DFT results

Q: What does r2SCAN+rVV10 give for a-Ge16Te22Se62 (at.%) (remark: a learned potential made the glass)?
A: The vibrational entropy at 300 K is 5.26 k_B per atom and the zero-point energy is 24.7 meV/atom.

Task: estimate the r2SCAN result for SmCrS3 (Pnma).
Answer: isochoric heat capacity (50 K) 22.0 J/(mol K), isochoric heat capacity (100 K) 60.5 J/(mol K), isochoric heat capacity (200 K) 100.0 J/(mol K), isochoric heat capacity (298 K) 112.5 J/(mol K), isochoric heat capacity (600 K) 121.5 J/(mol K) and isochoric heat capacity (1000 K) 123.5 J/(mol K)

Task: estimate the r2SCAN result for MgAuAl3 (I4mm).
Answer: energy above hull 70 meV/atom, cohesive energy 3.43 eV/atom, states at Fermi level 0.22 per eV per atom, unenhanced Sommerfeld coefficient 2.60 mJ/(mol K²), density 5.36 g/cm³ and formation energy with spin-orbit coupling -0.269 eV/atom

Task: estimate the r2SCAN result for Mn3Pt (P-4m2).
Answer: isochoric heat capacity (50 K) 26.4 J/(mol K), isochoric heat capacity (100 K) 63.2 J/(mol K), isochoric heat capacity (200 K) 88.0 J/(mol K), isochoric heat capacity (298 K) 94.0 J/(mol K), isochoric heat capacity (600 K) 98.4 J/(mol K) and isochoric heat capacity (1000 K) 99.2 J/(mol K)

Task: estimate the r2SCAN result for La2Rh5Cu5 (Pmmm).
Answer: energy above hull 9 meV/atom, cohesive energy 4.91 eV/atom, states at Fermi level 0.62 per eV per atom, unenhanced Sommerfeld coefficient 17.4 mJ/(mol K²) and density 9.45 g/cm³

Task: estimate the r2SCAN result for CaAu6Sb2 (C2/m).
Answer: energy above hull 97 meV/atom, cohesive energy 3.30 eV/atom, states at Fermi level 0.32 per eV per atom, unenhanced Sommerfeld coefficient 6.75 mJ/(mol K²), density 11.93 g/cm³ and formation energy with spin-orbit coupling -0.220 eV/atom

Task: estimate the r2SCAN result for Sc5CoPt4 (P4/mmm).
Answer: energy above hull 18 meV/atom, cohesive energy 5.87 eV/atom, states at Fermi level 0.53 per eV per atom, unenhanced Sommerfeld coefficient 12.6 mJ/(mol K²), density 10.19 g/cm³ and formation energy with spin-orbit coupling -1.097 eV/atom

Q: What does r2SCAN give for CaAu2Zn2 (I4/mmm)?
A: The energy above hull is 62 meV/atom, the cohesive energy is 2.86 eV/atom, the states at Fermi level is 0.32 per eV per atom, the unenhanced Sommerfeld coefficient is 3.80 mJ/(mol K²), the density is 9.33 g/cm³ and the formation energy with spin-orbit coupling is -0.490 eV/atom.